Computed values

According to DFT-r2SCAN, C6 Si5 Sn1 (Pmm2, orthorhombic) has a mean electron mass of 0.29 m_e. According to DFT-HSE06, HgIn4As4S (R3m) has a volume of 28 Å³/atom. According to r2SCAN+U, Ba1 Br8 Ga2 U1 (P2/m, monoclinic) has a volume of 39 Å³/atom. According to r2SCAN + SOC, holes in Cu2ZnSiSe4 (I-42m) (remark: The undoped crystal's own electrons and holes change the coefficient by 10 μV/K or more up to 10¹⁸ per cm³ at 900 K, and the second set's often at heavier doping and lower temperature too. Those values hang on the gap, and on giving electrons and holes the same relaxation time. r2SCAN usually makes a gap too narrow. HSE06 gives these bands a gap of 1.50 eV) has a highest power factor over relaxation time (with a coefficient of at least 100 microvolt per K, 300 K) of 10 ×10¹⁰ W/(m K² s). At the PET-OMAD-S (machine-learned potential) level, Cs2 Ge1 Mg1 Te4 (I-42m, tetragonal) shows an elastic constant C44 of 8.36 GPa, a Poisson's ratio (Hill average) of 0.277, a longitudinal speed of sound in a polycrystal of 2.451 km/s, a transverse speed of sound in a polycrystal of 1.361 km/s and an elastic Debye temperature of 136.0 K. According to DFT-r2SCAN, PdAgAu6 (P4/mmm) has an electrons per atom (filled shells, Pd 4d) of 9.5, a band centre from the Fermi level (filled shells, Pd 4d) of -2.11 eV, an electrons per atom (filled shells, Ag 4d) of 9.9, a band centre from the Fermi level (filled shells, Ag 4d) of -4.53 eV, an electrons per atom (filled shells, Au 5d) of 9.8 and a band centre from the Fermi level (filled shells, Au 5d) of -4.17 eV. At the r2SCAN+rVV10 level, Cl4 Ge1 Na1 Tl1 (P21/m, monoclinic) shows an energy above hull of 102 meV/atom, a cohesive energy of 3.13 eV/atom, a density of 3.71 g/cm³ and a formation energy with spin-orbit coupling of -1.274 eV/atom. At the DFT-r2SCAN level, Fe1 Pd1 W2 (P4/mmm, tetragonal) shows a net moment of 0.0 μB/atom.